{"compound": "Sn3SiC4", "space_group": "P-43m", "method": "DFT-r2SCAN", "unit cell volume [Å³]": 115.5, "number of formula units Z": 1}
{"compound": "trigonal Pt2RhSn2", "space_group": "No. 164", "method": "DFT-r2SCAN", "unit cell volume [Å³]": 95.73, "number of atoms in the cell": 5, "volume per atom [Å³]": 19.15}
{"compound": "cubic CuGe2", "space_group": "No. 225", "method": "DFT-r2SCAN", "unit cell volume [Å³]": 202.7, "number of formula units Z": 4}
{"compound": "monoclinic Ge3Ni4Si", "space_group": "No. 6", "method": "CHGNet 0.3.0 (machine-learned potential)", "unit cell volume [Å³]": 106.4, "number of formula units Z": 1, "volume per atom [Å³]": 13.30}
{"compound": "monoclinic Ag2AlCu", "space_group": "No. 15", "method": "EAM (force field)", "unit cell volume [Å³]": 505.2, "number of formula units Z": 8}
{"compound": "trigonal CoLiSe2", "space_group": "No. 164", "method": "DFT-r2SCAN", "unit cell volume (Z = 1) [Å³]": 66.40, "volume per atom [Å³]": 16.60}
{"compound": "tetragonal FeGa", "space_group": "No. 123", "method": "DFT-r2SCAN", "unit cell volume (2 atoms) [Å³]": 26.08}
{"compound": "monoclinic Cl6Li3Sc", "space_group": "No. 12", "method": "DFT-r2SCAN", "unit cell volume (Z = 2) [Å³]": 413.2}
{"compound": "triclinic Al2BeSeTe3", "space_group": "No. 1", "method": "DFT-r2SCAN", "unit cell volume (Z = 1) [Å³]": 192.5}
{"compound": "orthorhombic As2B3InP2", "space_group": "No. 38", "method": "TM", "unit cell volume (Z = 2) [Å³]": 253.5}
{"compound": "NaSr2Ni3N3", "space_group": "Pmmm", "method": "r²SCAN+rVV10", "unit cell volume [Å³]": 145.0, "number of formula units Z": 1}
{"compound": "Ga3Al2P2As3", "space_group": "R3m", "method": "DFT-PBE", "unit cell volume (hexagonal axes) [Å³]": 675.1, "number of atoms in the cell": 30, "volume per atom [Å³]": 22.50}
{"compound": "monoclinic Ni4Pd2Pt3", "space_group": "No. 12", "method": "DFT-r2SCAN", "unit cell volume [Å³]": 240.7, "number of formula units Z": 2, "volume per atom [Å³]": 13.37}
{"compound": "RhLi2Ga", "space_group": "P4/mmm", "method": "DFT-r2SCAN", "unit cell volume (Z = 1) [Å³]": 54.11}
{"compound": "monoclinic BiTe15Zr8", "space_group": "No. 8", "method": "DFT-r2SCAN", "unit cell volume (96 atoms) [Å³]": 3090}
{"compound": "monoclinic BInN2", "space_group": "No. 12", "method": "DFT (LDA)", "unit cell volume (Z = 4) [Å³]": 172.8}
{"compound": "hexagonal K3TaF8 (potassium octafluorotantalate)", "space_group": "No. 186", "method": "r²SCAN+rVV10", "unit cell volume (Z = 2) [Å³]": 354.0}
{"compound": "tetragonal C2TaTi", "space_group": "No. 123", "method": "DFT-r2SCAN", "unit cell volume [Å³]": 42.60, "number of atoms in the cell": 4, "volume per atom [Å³]": 10.65}
{"compound": "hcp cadmium", "space_group": "No. 194", "method": "r²SCAN0", "unit cell volume [Å³]": 43.32, "number of atoms in the cell": 2}
{"compound": "W6O17", "space_group": "P2/m", "method": "DFT-r2SCAN", "unit cell volume [Å³]": 320.6, "number of formula units Z": 1}
{"compound": "Cs2HgS", "space_group": "Fm-3m", "method": "PET-OMAD-S+D3(BJ) (machine-learned potential)", "unit cell volume [Å³]": 523.2, "number of atoms in the cell": 16}
{"compound": "tetragonal P2Ru2Y", "space_group": "No. 139", "method": "WC", "unit cell volume [Å³]": 154.5, "number of formula units Z": 2}
{"compound": "orthorhombic Br3CeRb", "space_group": "No. 62", "method": "r²SCAN+U", "unit cell volume [Å³]": 693.2, "number of atoms in the cell": 20}
{"compound": "Sr4CuNi3Ge2Si2", "space_group": "Fmm2", "method": "MACE-MPA-0 (machine-learned potential)", "unit cell volume (48 atoms) [Å³]": 1126}